DFT results

| formula | symmetry | case | method | remark | result |
|---|---|---|---|---|---|
| ordered CaGa<sub>1.5</sub>Al<sub>2.5</sub> | P-4m2 | - | DFT-r2SCAN | - | Fermi-level DOS projected onto Ca 3d orbitals (per eV per Ca atom) 0.19; Fermi-level DOS projected onto Ga 4s orbitals (per eV per Ga atom) 0.070; Fermi-level DOS projected onto Ga 4p orbitals (per eV per Ga atom) 0.19; Fermi-level DOS projected onto Al 3p orbitals (per eV per Al atom) 0.18 |
| AgHf<sub>2</sub>TeO<sub>8</sub> | Cmmm | - | DFT-r2SCAN | - | cell volume per atom 12 Å^3/atom |
| Cd3O2(SO4) | P-1 | - | DFT-r2SCAN | - | computed band gap E<sub>g</sub> 2.1 eV |
| Ca<sub>2</sub>PtGaO<sub>6</sub> | R-3 | at 8 GPa | MACE-MPA-0 (machine-learned potential) | - | lowest optical phonon frequency at Γ (imaginary shown as negative) -53.86 1/cm |
| SiTeS | P2<sub>1</sub>/c | (100) surface | band alignment in G0W0 (on r²SCAN's bands) | - | E<sub>vac</sub> − E<sub>VBM</sub> (G0W0, lowest-energy surface) 6.35 eV; depth of the G0W0 conduction band minimum below the vacuum level at the most stable surface 3.65 eV |
| double perovskite LiLa<sub>2</sub>RuO<sub>6</sub> | - | (011) surface | DFT-r2SCAN | may be polar | surface formation energy 1.1 J m-2 |
| a-SiO<sub>2</sub>/largely crystalline HfO<sub>2</sub> with a dipole layer of mixed oxide, 75% Be plus 25% Li | - | - | DFT-r2SCAN | a learned potential made the glass | V<sub>th</sub> shift -0.210 V; increase in stack thickness 1.069 angstrom; energy per cation with respect to the bulk crystalline oxide 0.191 eV |
| MgCrF<sub>4</sub> | C2/c | at 600 K | r²SCAN+U | - | median mean free path (MFP) of heat-conducting phonons 4.8 nm; median group speed of heat-conducting phonon modes 2.6 km/s; median lifetime of the phonons responsible for heat conduction 1.7 ps |
| Na2PtC2 | P-3m1 | at 300 K | DFT-r2SCAN | - | median group velocity of heat-carrying phonons along the direction of highest thermal conductivity 6.8 km/s; median relaxation time of heat-carrying phonons along the highest-κ direction 5.4 ps |
| Ga<sub>2</sub>Al<sub>4</sub>P<sub>3</sub>Sb<sub>3</sub> | P-4m2 | -1.2% biaxial strain in the (001) plane | DFT-HSE06 | - | computed direct gap E<sub>g</sub>,dir 1.143 eV; hole effective mass (harmonic mean over directions) 0.220 mₑ; total energy per atom referenced to zero strain 2.757 meV atom⁻¹; mean in-plane stress (negative in compression) -1.425 GPa |
| LuPtGe | Pnma | - | DFT-r2SCAN | - | bulk elastic modulus 141 GPa |
| Zn(NO<sub>3</sub>)<sub>2</sub>·2H<sub>2</sub>O | P2<sub>1</sub>/c | - | r²SCAN+rVV10 | - | main component V<sub>zz</sub> of the EFG tensor at Zn -6.10 ×10²¹ V/m²; (V<sub>xx</sub> − V<sub>yy</sub>)/V<sub>zz</sub> at the Zn site 0.10; magnitude of C<sub>Q</sub>(Zn) 18.0 MHz; highest Zn NQR frequency 5.39 MHz; main component V<sub>zz</sub> of the EFG tensor at N 0.94 ×10²¹ V/m²; (V<sub>xx</sub> − V<sub>yy</sub>)/V<sub>zz</sub> at the N site 0.53 |